Calculated properties

crystal, space group, method, result
W₉O₂₅Cl₄, Pc, DFT (r2SCAN), conventional cell volume 1196 Å³; number of formula units Z 2; volume per atom 15.74 Å³
AgCuAl₂, I4̄m2, PET-OMat-S (machine-learned potential), volume of the unit cell 121.6 Å³; number of formula units Z 2
CsSnIBr2, P4/mmm, PET-OMat-S (machine-learned potential), cell volume 220.0 Å³; number of formula units Z 1
Sr2ZnBi2, Ibam, DFT-PBE, cell volume V 687.8 Å³; number of formula units Z 4
NaAlGe, P4/nmm, DFT-PBEsol, cell volume (6 atoms) 126.5 Å³
YNbSe₄, C2/c, DFT-PBEsol, unit cell volume (Z = 4) 572.6 Å³; volume per atom 23.86 Å³
TiNi₅Te₂, I4/mmm, DFT (r2SCAN), unit cell volume 265.9 Å³; number of formula units Z 2
Ni7PdSi4, I-42m, PET-OMat-S (machine-learned potential), unit cell volume 308.8 Å³; number of atoms in the cell 24; volume per atom 12.86 Å³
Sr₂HfSnO₆, Fm3̄m, DFT-PBE, cell volume V 562.0 Å³; number of formula units Z 4
Bi₂GaSbTe₆, Cm, DFT (LDA), unit cell volume (20 atoms) 644.5 Å³
TbY₂AuZn₂, P3̄m1, PET-OMat-S (machine-learned potential), conventional cell volume 138.5 Å³; number of atoms in the cell 6
Nb₄Co₄Ga₂BiSb, I4̄, vdW-DF2, unit-cell volume (Z = 2) 437.4 Å³; volume per atom 18.22 Å³
NiFe₂AsTe₂, P2₁/m, DFT (r2SCAN), volume of the unit cell 276.0 Å³; number of atoms in the cell 12
Cd₃SnO, Pm3̄m, DFT (r2SCAN), unit cell volume 101.5 Å³; number of formula units Z 1
Rb₂CaH₄, I4/mmm, BEEF-vdW, unit cell volume 311.0 Å³; number of formula units Z 2; volume per atom 22.21 Å³
BiMnCrO₅, Pbam, r²SCAN+U, unit-cell volume (Z = 4) 371.5 Å³; volume per atom 11.61 Å³
SrBi2O4, C2/m, r²SCAN+U, cell volume 845.9 Å³; number of atoms in the cell 42
HgAu₃AsO₄, P1, HSE06+D3, unit cell volume (Z = 1) 139.1 Å³; volume per atom 15.46 Å³
Tl₃AsO₃, R3m, DFT-PBEsol, "cell volume (hexagonal axes, Z = 3) 419.6 Å³"
Sb₂SSe₂, R3̄m, rev-vdW-DF2, "cell volume V (hexagonal axes, 15 atoms) 390.9 Å³"
Cs₅RbI₆, P3̄m1, PBE+D3(BJ), unit cell volume (12 atoms) 673.0 Å³
Ti₆Ge₂Pt, P6̄2m, DFT-PBEsol, unit cell volume (9 atoms) 144.3 Å³; volume per atom 16.03 Å³
Li₂MgPb, Fm3̄m, DFT (LDA), conventional cell volume (16 atoms) 291.1 Å³; volume per atom 18.19 Å³
CrZn₄Ir₄, Cm, DFT-PBEsol, volume of the unit cell 242.6 Å³; number of atoms in the cell 18
B₅NP₂As₂, R3m, GFN1-xTB (tight binding), unit cell volume (hexagonal axes) 338.0 Å³; number of formula units Z 3
LiCo4Ge6, I-42m, DFT-PBE, volume of the conventional unit cell 327.4 Å³; number of formula units Z 2
Zn₂GeSnAs₄, I4̄2m, DFT (r2SCAN), unit cell volume 381.6 Å³; number of atoms in the cell 16; volume per atom 23.85 Å³
niobium carbide, P6₃/mmc, DFT-PBEsol, volume of the unit cell 51.62 Å³; number of atoms in the cell 4
BaAlGaSe₄, Ama2, DFT-PBEsol, unit-cell volume 790.1 Å³; number of atoms in the cell 28; volume per atom 28.22 Å³
CeTiGe, P4/nmm, DFT-PBEsol, cell volume V (Z = 2) 123.7 Å³
Fe₄AlGaB₄, C2/m, SevenNet-l3i5 (machine-learned potential), unit cell volume 190.7 Å³; number of atoms in the cell 20
BaCa₂LaNi, P4/mmm, OFR2, volume of the unit cell (Z = 1) 180.0 Å³